orthorhombic TiWRe (Cmcm), (131) face; r2SCAN meta-GGA; workfunction 4.77 eV
rhombohedral TiTa3Nb2N6 (R32); PET-OMat-S (machine-learned potential); lowest ω_opt(Γ) (< 0 if imaginary) 160.4 cm^-1
C8H20AgBiI5N (P-1); r2SCAN+rVV10 shifted to the HSE06 gap; RI at 589 nm (vibration direction 22° from b) 2.13; principal index of refraction at λ = 589 nm with vibration direction 23° from c 2.15; n (λ = 589 nm, E at 31° to a) 2.19
cubic Bi2Ir2O7(111)/hexagonal Si3N4(0001); r2SCAN+rVV10 with HSE06 band edges (remark: this method failed a lab check: a barrier's change between two metals on one substrate); n-type barrier height 5.11 eV; p-type barrier height 0.68 eV
orthorhombic La2AgCu (Amm2); r2SCAN+rVV10; density of electronic states g(E) within roughly 0.2 eV on either side of the Fermi level 0.854 states/eV per atom; Fermi-surface average of vF 3.028 10⁵ m/s
Zr4Al2CN (P-3m1); r2SCAN meta-GGA; C11 267 GPa; C12 62.3 GPa; C13 89.6 GPa; C33 239 GPa; C44 108 GPa; C14 0.4 GPa
monoclinic Zn3Te2Se (Cc), vacancy on the Te sublattice (VTe), site at 0.39 0.25 0.64, multiplicity 4, Wyckoff letter a; r2SCAN+rVV10 with HSE06 band edges (remark: further charges may be stable); transition level ε(+2/0) measured from the VBM 0.89 eV; transition level ε(+2/0) measured down from the CBM 1.34 eV
orthorhombic VW2Al (Ama2), (111) face, terminated by half a plane of Al, with 2 W beneath; r2SCAN meta-GGA; workfunction 4.59 eV
monoclinic NiPS3(001)/rhombohedral La4Ti3O12(0001) heterojunction; r2SCAN+rVV10 with HSE06 band edges; valence band offset (NiPS3 relative to La4Ti3O12) -0.23 eV; conduction band offset (NiPS3 relative to La4Ti3O12) -1.74 eV
Ti5MoIn2 (I4/mmm); r2SCAN meta-GGA; logarithmic volume derivative of the magnetic moment 1.15; hydrostatic bulk modulus 123 GPa
monoclinic V2OH2F2 (C2/c), +1.2% shear, axes [010] and [001]; optB88-vdW (remark: doubtful); mh* (harmonic average over directions) 4.172 m_e
triclinic CsHg2Cl4 (P-1); r2SCAN+rVV10; electric field gradient Vzz at Cs -7.33 ×10²¹ V/m²; EFG asymmetry (Cs) 0.56; magnitude of the Cs quadrupole coupling constant 0.608 MHz; highest nuclear quadrupole resonance frequency of cesium 0.126 MHz